DFT results

Task: estimate the HSE06 result for C₁₃H₁₆I₂N₄O (P1̄, #2).
Answer: calculated lowest direct bandgap 2.75 eV, calculated band gap with SOC 2.58 eV and calculated minimum direct band gap with spin-orbit coupling 2.58 eV

Task: estimate the PBEsol result for O₄RhSb (P2₁/c, #14).
Answer: calculated lowest direct bandgap 0.301 eV